Formula & Space group & Method & Remark & Result \\
\hline
H$_{4}$Si$_{3}$ & P3 & r²SCAN & - & magnetic moment 0.00 μB/formula unit \\
CaGe$_{2}$Ni$_{4}$ & I4/mcm & r²SCAN & - & magnetic moment per formula unit 0.00 μB \\
BHf$_{5}$N$_{4}$ & I4/m & r²SCAN & - & magnetic moment per formula unit 0.00 μB \\
CaO$_{8}$V$_{3}$ & C2/m & HSE & - & total magnetic moment per formula unit 1.00 μB \\
F$_{2}$IRb & R-3m & r2SCAN+rVV10 & - & net magnetic moment 0.00 μB per formula unit \\
Eu3Fe5O12 & Ia-3d & r2SCAN+rVV10 & - & magnetic moment 13.0 μB per formula unit \\
CsBa2BrCl4 & I4/mcm & r2SCAN+rVV10 & - & total spin moment 0.00 μB/formula unit \\
Cs2CaCrI6 & C2/m & r2SCAN+U+rVV10 & - & magnetic moment per formula unit 0.00 μB \\
AgAuCu$_{3}$Dy & R3m & GAM & another spin order may be lower & total spin moment 4.68 μB/formula unit \\
MgNi3C & Pm-3m & r²SCAN & - & magnetic moment per formula unit 0.54 μB \\
Fe2Co4NiGa3 & R-3m & GGA-PBEsol & - & net magnetic moment 0.00 μB/formula unit \\
Ac$_{2}$Al$_{5}$Cd$_{3}$ & P-4m2 & r²SCAN & - & total magnetic moment 0.00 μB/formula unit \\
Cr$_{2}$Cu$_{3}$F$_{17}$ & C2/m & r2SCAN+rVV10 & - & magnetic moment 0.00 μB per formula unit \\
N$_{6}$SnW$_{2}$Zr & P3 & r2SCAN+rVV10 & - & total spin moment 0.00 μB per formula unit \\
chalcopyrite N$_{2}$NaP & - & r²SCAN & - & magnetic moment 0.00 μB/formula unit \\
TiNi7 & P-6m2 & PBEsol+SOC & - & total spin moment 1.17 μB per formula unit \\